Computed values

compound & space group & functional & remark & result \\
\hline
orthorhombic Tb3WB7 & Cmcm & r²SCAN + SOC & The undoped crystal's own electrons and holes change the coefficient by 10 μV/K or more up to 10²¹ per cm³ at 300 K, up to 10²¹ at 600 K and up to 10²¹ at 900 K, and the second set's often at heavier doping and lower temperature too. Those values, of which some even have their sign reversed, hang on the overlap, and on giving electrons and holes the same relaxation time. r2SCAN can close a real gap. In the DFT code and without spin-orbit coupling, HSE06 gives these bands no gap & intrinsic carrier concentration ni at T = 300 K 2.4e+20 per cm³; intrinsic carrier concentration ni at T = 600 K 4.7e+20 per cm³; intrinsic carrier concentration ni at T = 900 K 7.8e+20 per cm³ \\
YMgCuP2 & P3m1 & r²SCAN + SOC & The undoped crystal's own electrons and holes change the coefficient by 10 μV/K or more up to 10¹⁹ per cm³ at 600 K and up to 10¹⁹ at 900 K, and the second set's often at heavier doping and lower temperature too. Those values hang on the gap, and on giving electrons and holes the same relaxation time. r2SCAN usually makes a gap too narrow. HSE06 gives these bands a gap of 0.77 eV & intrinsic carrier concentration ni at T = 300 K 1.2e+16 per cm³; intrinsic carrier concentration ni at T = 600 K 1.6e+18 per cm³; intrinsic carrier concentration ni at T = 900 K 1.1e+19 per cm³ \\
Tl2Pt2O7 pyrochlore & - & HSE06 + SOC & - & intrinsic carrier concentration ni at T = 900 K 1.9e+15 per cm³ \\
monoclinic CsCu2Sc3Te6 & C2/m & r²SCAN + SOC & The undoped crystal's own electrons and holes change the coefficient by 10 μV/K or more up to 10¹⁹ per cm³ at 300 K, up to 10¹⁹ at 600 K and up to 10²⁰ at 900 K, and the second set's often at heavier doping and lower temperature too. Those values hang on the gap, and on giving electrons and holes the same relaxation time. r2SCAN usually makes a gap too narrow. HSE06 gives these bands a gap of 0.47 eV & intrinsic carrier concentration ni at T = 300 K 2.5e+18 per cm³; intrinsic carrier concentration ni at T = 600 K 1.7e+19 per cm³; intrinsic carrier concentration ni at T = 900 K 4.7e+19 per cm³ \\